{"formula": "MgBa₂As₂", "sg": "Cmc2₁", "case": "substitutional Se impurity at the As site, site 4a at 0 0.44 0.8, in the growth that favours it most", "xc": "r2SCAN+rVV10 with HSE06 band edges", "formation energy with Fermi level in mid gap [eV]": 0.26}
{"formula": "WNiEuSrO₆", "sg": "F4̄3m", "xc": "r2SCAN+U", "sizes of spin moments (with spin-orbit coupling, Eu) [μB]": 6.74, "sizes of spin moments (with spin-orbit coupling, Ni) [μB]": 1.70}
{"formula": "InBiTe", "sg": "Pnma", "case": "start: r²SCAN", "xc": "GW (G₀W₀@r2SCAN)", "theoretical band gap [eV]": 1.0}
{"formula": "Ir₂Co", "sg": "Pnma", "xc": "DFT-r2SCAN", "resistivity times mean free path along worst axis [×10⁻¹⁶ Ω m²]": 17.0}
{"formula": "delta-UO₃", "case": "substitutional Sb impurity at the U site", "xc": "DFT-HSE06", "remark": "The perfect crystal gains by a distortion that a defect or a carrier set off in another calculation, so it is probably unstable at 0 K, and these numbers are for the undistorted form", "transition level above valence band (0/-1) [eV]": 1.85, "transition level below conduction band (0/-1) [eV]": 1.39}
{"formula": "AgIn2SbTe2", "sg": "I-4m2", "xc": "PET-OMAD-S (machine-learned potential)", "volume [Å³/atom]": 34}
{"formula": "Ruddlesden–Popper Ti₂Nd₂O₅S₂", "case": "substitutional Zr impurity at the Nd site", "xc": "r2SCAN with HSE06 band edges", "remark": "further charges may be stable", "unpaired electrons outside 4f shells (charge +1)": 0.00, "unpaired electrons outside 4f shells (charge 0)": 1}
{"formula": "BiRh₆Mg₅", "sg": "Cmmm", "xc": "DFT-r2SCAN", "states at the Fermi level [per eV per atom]": 0.34}
{"formula": "Ni₃OF₅", "sg": "Amm2", "xc": "r2SCAN+U shifted to the HSE06 gap", "theoretical onset above band gap [eV]": 0.30, "onset of direct absorption at 10 per μm [eV]": 3.36, "direct absorption at 589 nm [per μm]": 0.00, "efficiency of an ideal solar cell 0.5 μm thick by direct absorption [%]": 5.3}
{"formula": "C10H6O4", "sg": "Fdd2", "xc": "r2SCAN+rVV10", "mean electron mass [m_e]": 6.40}
{"formula": "Sn₄Au₄LaSr", "sg": "P4mm", "case": "1 + 1 superlattice", "xc": "PET-MAD-S 1.6 (machine-learned potential)", "highest zone-centre vibration of the computed cell [cm⁻¹]": 189.4}
{"formula": "ErAgCs₂Cl₆", "sg": "Fm3̄m", "xc": "r2SCAN+rVV10", "remark": "4f levels left out", "theoretical band gap [eV]": 4.3}
{"formula": "CaMg6Zn2", "sg": "P4/mmm", "xc": "DFT-r2SCAN", "colour CIELAB (L*)": 93, "colour CIELAB (a*)": -1, "colour CIELAB (b*)": -1, "colour CIELAB (C*)": 2}
{"formula": "Al₄Ga₃P₇", "sg": "R3", "xc": "r2SCAN+D3(BJ)-ATM", "theoretical widest gap near the Fermi level [eV]": 1.903, "theoretical gap between filled and empty levels [eV]": 1.903}
{"formula": "WTaS₂Se₂", "case": "substitutional Sb impurity at the Se site (next to 1 Ta and 2 W) in a sheet, 1 in 12", "xc": "DFT-r2SCAN", "remark": "doubtful", "work function [eV]": 5.8}
{"formula": "MgBa₂Li₆", "sg": "C2/m", "xc": "DFT-r2SCAN", "energy of formation [eV/atom]": 0.0}
{"formula": "BiAgSrF₆", "sg": "P4₂nm", "xc": "DFT-r2SCAN", "electrons per atom (filled shells, Ag 4d)": 10, "band centre from the valence band top (filled shells, Ag 4d) [eV]": -0.79, "electrons per atom (filled shells, Bi 6s)": 1.9, "band centre from the valence band top (filled shells, Bi 6s) [eV]": -8.23, "electrons per atom (filled shells, Bi 6p)": 0.9, "band centre from the valence band top (filled shells, Bi 6p) [eV]": -5.11}
{"formula": "AgK₅P₂", "sg": "P6₃/mmc", "xc": "r2SCAN+rVV10", "theoretical band gap [eV]": 0.8}
{"formula": "low-temperature orthorhombic NiLa₂O₄", "xc": "r2SCAN+U", "net moment [μB/atom]": 0.0}
{"formula": "Zr₃Mg₃Sc", "sg": "P6₃/m", "xc": "DFT-r2SCAN", "unscreened plasma energy of free electrons [eV]": 2.12, "least unscreened plasma energy over polarisations [eV]": 1.86, "lowest plasmon [eV]": 13.21, "plasmonic quality −ε1/ε2 at 633 nm": 0.02, "sunlight absorbed by an opaque piece [%]": 40, "daylight through a 10 nm film [%]": 20}
{"formula": "IrCs₄O₄", "sg": "I4/m", "xc": "r2SCAN+rVV10", "energy above hull [meV/atom]": 9, "cohesive energy [eV/atom]": 3.85, "density [g/cm³]": 6.10, "formation energy with spin-orbit coupling [eV/atom]": -1.396}
{"formula": "CdNiYSi₂", "sg": "I4̄m2", "xc": "DFT-PBEsol", "lowest optical phonon at the zone centre (negative if imaginary) [cm⁻¹]": 109.3}
{"formula": "rhombohedral Co₃B₇O₁₃Cl boracite", "xc": "r2SCAN+U", "largest spin moment within a sphere [μB]": 2.60, "mean spin splitting in the top 1 eV of filled states [eV]": 0.020, "mean spin splitting in the bottom 1 eV of empty states [eV]": 0.008, "best other order less best altermagnet [meV per magnetic atom]": 0.5}
{"formula": "PdNi₄La₂P₃", "sg": "P4̄m2", "xc": "DFT-r2SCAN", "mean Bader charge (La) [e]": 1.57, "mean Bader charge (Ni) [e]": -0.05, "mean Bader charge (Pd) [e]": -0.46, "mean Bader charge (P) [e]": -0.83}